Crystal	Space group	Functional	Remark	Net moment per formula unit [μB]
iron beryllium boride (FeBe2B2)	C2/m, #12	r²SCAN	-	0.00
Fe2CoPt3 intermetallic	P2/m, #10	GGA-PBEsol	another spin order may be lower	8.75
FePdNi6 intermetallic	P4/mmm, #123	WC	-	6.66
molybdenum rhenium telluride (MoReTe4)	P-6m2, #187	GGA-PBE	another spin order may be lower	0.75
lithium niobium oxide (LiNb2O4)	Pnnm, #58	r²SCAN	the magnetic order is undecided	0.2
Pd3Co3GeSi2	P-6	AM05	another spin order may be lower	1.83
α-LiGaO2	-	r²SCAN	-	0.00
calcium vanadium carbide (CaVC)	P4/nmm, #129	r²SCAN	-	0.00
zinc indium tin nitride (ZnIn2SnN4)	I-42m, #121	r²SCAN	-	0.00
vanadium platinum sulfide (VPtS4)	P2/m, #10	PBE+D3(BJ)	another spin order may be lower	1.07
IrCoAl2 intermetallic	P4/mmm, #123	MS1	-	0.40
Mn3Ir intermetallic	P6_3/mmc, #194	r²SCAN	-	4.01